Calculated properties

Crystal	Symmetry	Method	Result
Sc2FeGa3	P63/mmc	r2SCAN meta-GGA	Sc 3d orbital occupancy per atom 1.9; occupied Sc 3d band centre relative to EF -1.75 eV; Fe 3d orbital occupancy per atom 6.7; occupied Fe 3d band centre relative to EF -2.45 eV; Ga 4s orbital occupancy per atom 1.1; occupied Ga 4s band centre relative to EF -7.00 eV
TaPd4Cu5	P-1	r2SCAN meta-GGA	Ta 5d orbital occupancy per atom 3.9; occupied Ta 5d band centre relative to EF -3.46 eV; Pd 4d orbital occupancy per atom 9.3; occupied Pd 4d band centre relative to EF -3.49 eV; Cu 3d orbital occupancy per atom 9.7; occupied Cu 3d band centre relative to EF -2.75 eV
CaCrTeO6	P-31c	r2SCAN meta-GGA	O 2p orbital occupancy per atom 5.0; band center ε_2p − E_VBM of occupied O states -3.08 eV
Ca5LaZn6	Cmmm	r2SCAN meta-GGA	La 5d orbital occupancy per atom 3.4; occupied La 5d band centre relative to EF -1.54 eV; La 4f orbital occupancy per atom 0.2; occupied La 4f band centre relative to EF -0.77 eV; Zn 3d orbital occupancy per atom 10; occupied Zn 3d band centre relative to EF -7.17 eV
PbPmInBr6	P-31c	r2SCAN+rVV10	In 5p orbital occupancy per atom 0.8; Br 4p orbital occupancy per atom 5.4; band center ε_4p − E_VBM of occupied Br states -2.40 eV
SbO(PO4)	C2/c	r2SCAN meta-GGA	O 2p orbital occupancy per atom 5.0; band center ε_2p − E_VBM of occupied O states -2.59 eV
LaAl3H12	R-3m	r2SCAN meta-GGA	H 1s orbital occupancy per atom 1.2; band center ε_1s − E_VBM of occupied H states -2.55 eV
CaCuAl	P-62m	r2SCAN meta-GGA	Cu 3d orbital occupancy per atom 9.8; occupied Cu 3d band centre relative to EF -3.21 eV; Al 3p orbital occupancy per atom 2.8; occupied Al 3p band centre relative to EF -2.36 eV
Nb4MnSi3	I4/mcm	r2SCAN meta-GGA	Nb 4d orbital occupancy per atom 4.4; occupied Nb 4d band centre relative to EF -2.51 eV; Mn 3d orbital occupancy per atom 5.7; occupied Mn 3d band centre relative to EF -2.59 eV; Si 3p orbital occupancy per atom 2.9; occupied Si 3p band centre relative to EF -3.73 eV
CaV2(HPO4)(PO4)2	P2_1/c	r2SCAN+U	V 3d orbital occupancy per atom 3.0; band center ε_3d − E_VBM of occupied V states -2.30 eV; H 1s orbital occupancy per atom 0.4; band center ε_1s − E_VBM of occupied H states -9.15 eV; P 3p orbital occupancy per atom 1.0; band center ε_3p − E_VBM of occupied P states -6.72 eV
Sc2MgPt4Ga	P4/mmm	r2SCAN meta-GGA	Sc 3d orbital occupancy per atom 1.9; occupied Sc 3d band centre relative to EF -3.18 eV; Pt 5d orbital occupancy per atom 9.1; occupied Pt 5d band centre relative to EF -3.74 eV; Ga 4s orbital occupancy per atom 1.3; occupied Ga 4s band centre relative to EF -7.21 eV
C13H9ClFNO	Cc	r2SCAN+rVV10	N 2p orbital occupancy per atom 3.8; band center ε_2p − E_VBM of occupied N states -5.57 eV; Cl 3p orbital occupancy per atom 5.0; band center ε_3p − E_VBM of occupied Cl states -3.06 eV; F 2p orbital occupancy per atom 5.3; band center ε_2p − E_VBM of occupied F states -5.84 eV
Nb4AuC2	Cmcm	r2SCAN meta-GGA	Nb 4d orbital occupancy per atom 4.1; occupied Nb 4d band centre relative to EF -3.11 eV; Au 5d orbital occupancy per atom 9.4; occupied Au 5d band centre relative to EF -5.61 eV; C 2p orbital occupancy per atom 3.2; occupied C 2p band centre relative to EF -4.30 eV
Y2RuGa2	C2/m	r2SCAN meta-GGA	Ga 4p orbital occupancy per atom 2.3; occupied Ga 4p band centre relative to EF -2.21 eV
Y2Mg3Cu2	C2/m	r2SCAN meta-GGA	Y 4d orbital occupancy per atom 2.4; occupied Y 4d band centre relative to EF -1.73 eV; Cu 3d orbital occupancy per atom 9.7; occupied Cu 3d band centre relative to EF -3.36 eV
Cd2P2O7·2H2O	P-1	r2SCAN meta-GGA	O 2p orbital occupancy per atom 5.1; band center ε_2p − E_VBM of occupied O states -2.96 eV
TlSbSe2	P2_1/m	r2SCAN+rVV10	Se 4p orbital occupancy per atom 4.5; band center ε_4p − E_VBM of occupied Se states -2.49 eV
YZnInTe3	Pnma	r2SCAN+rVV10	Te 5s orbital occupancy per atom 1.8; band center ε_5s − E_VBM of occupied Te states -11.14 eV; Te 5p orbital occupancy per atom 4.6; band center ε_5p − E_VBM of occupied Te states -2.54 eV
Cs2PaNp3O12	P-1	r2SCAN+U	Np 6d orbital occupancy per atom 1.6; band center ε_6d − E_VBM of occupied Np states -3.78 eV; Np 5f orbital occupancy per atom 3.6; band center ε_5f − E_VBM of occupied Np states -1.85 eV; O 2p orbital occupancy per atom 4.5; band center ε_2p − E_VBM of occupied O states -2.72 eV
K2PbCu(NO2)6	Fmmm	r2SCAN+U	K 3p orbital occupancy per atom 6.0; band center ε_3p − E_VBM of occupied K states -13.45 eV; Pb 6s orbital occupancy per atom 2.0; band center ε_6s − E_VBM of occupied Pb states -6.14 eV; Pb 6p orbital occupancy per atom 1.0; band center ε_6p − E_VBM of occupied Pb states -3.07 eV
Er6Cu16Al7	Fm-3m	r2SCAN meta-GGA	Er 5d orbital occupancy per atom 2.3; occupied Er 5d band centre relative to EF -2.19 eV; Cu 3d orbital occupancy per atom 9.7; occupied Cu 3d band centre relative to EF -3.37 eV; Al 3p orbital occupancy per atom 2.7; occupied Al 3p band centre relative to EF -3.01 eV
YPdAuZn	R3m	r2SCAN meta-GGA	Zn 3d orbital occupancy per atom 10; occupied Zn 3d band centre relative to EF -7.51 eV
La5As4Te	Immm	r2SCAN+rVV10	La 5d orbital occupancy per atom 1.9; La 4f orbital occupancy per atom 0.2; occupied La 4f band centre relative to EF -2.04 eV; As 4s orbital occupancy per atom 1.5; occupied As 4s band centre relative to EF -10.27 eV; As 4p orbital occupancy per atom 3.8
Na3Sc3TiS8	R-3m	r2SCAN meta-GGA	Sc 3d orbital occupancy per atom 1.6; Ti 3d orbital occupancy per atom 2.5; S 3p orbital occupancy per atom 4.9; band center ε_3p − E_VBM of occupied S states -2.16 eV